TmCoGe (Pnma)
functional: r²SCAN
increase in Raman shift of the highest-energy Raman-allowed mode under a linear compression of 1%: 11.1 cm-1